Computed values

crystal; theory; remark; result
hexagonal Zr(10-11)/cubic BAs(110) junction; r2SCAN+rVV10; this method failed a lab check: work of separation; work of separation 3.23 J m-2
F-43m BeTe(110) on I-42d CuInSe2(110); r2SCAN+rVV10; -; "work of separation 1.14 J m-2; shortest nearest-neighbor distance across the interface 2.21 Å; interface dipole barrier -0.0124 eV"
Fd-3m LiZn(100) on I4/mcm Mo5Si3(100); r2SCAN+rVV10; -; "work of separation 2.88 J m-2; shortest nearest-neighbor distance across the interface 2.46 Å; contact potential difference Φ(LiZn) − Φ(Mo5Si3) -0.98 eV"
monoclinic CuAl(11-2)/tetragonal AgInS2(101) junction; r2SCAN+rVV10; this method failed a lab check: work of separation; work of separation 1.39 J m-2
bcc Li(100)/β′-TaRu(110) junction, coincidence cell 4; r2SCAN+rVV10; -; "work of separation 2.30 J m-2; shortest nearest-neighbor distance across the interface 2.73 Å; contact potential difference Φ(Li) − Φ(TaRu) -1.57 eV"
MAX-phase Ti2AlN(0001)/CsCl-type TbZn(111) junction; r2SCAN+rVV10; -; "work of separation 3.49 J m-2; shortest nearest-neighbor distance across the interface 2.69 Å; contact potential difference Φ(Ti2AlN) − Φ(TbZn) 1.08 eV"
orthorhombic Sr3P4(010)/orthorhombic GeSe(100) junction; r2SCAN+rVV10; -; "work of separation 0.64 J m-2; shortest nearest-neighbor distance across the interface 2.49 Å; interface dipole barrier -1.29 eV"
cubic Ca(110)/cubic Ba3SnO(110) junction; r2SCAN+rVV10; -; "work of separation 0.698 J m-2; shortest nearest-neighbor distance across the interface 3.38 Å; contact potential difference Φ(Ca) − Φ(Ba3SnO) 1.19 eV"